NbCo2 (#194) by PBEsol+DMFT -> electronic specific heat coefficient C_el/T 17.427 mJ/(mol K²) [measured: NbCo2 (MgCu2 type, Fd-3m): Sommerfeld coefficient 18.9 mJ/(mol K²)]
TaFeRuZn (#216) by r2SCAN -> distance to the convex hull 131 meV atom⁻¹, cohesive energy of the solid 5.24 eV/atom, total density of states (TDOS) at E_F 0.33 per eV per atom, bare Sommerfeld coefficient 3.08 mJ/(mol K²), ρ_calc 11.94 g/cm^3, DFT+SOC formation energy -0.146 eV/atom
LiBaPO4 (lithium barium orthophosphate) (#173) by r²SCAN, harmonic, at constant volume -> constant-volume heat capacity at 298 K (r2SCAN, harmonic approximation) 119.7 J/(mol K)
CoNi5 (#123), +0.8% uniaxial strain along [110] by PBEsol+DMFT -> electronic specific heat coefficient C_el/T 132.84 mJ/(mol K²)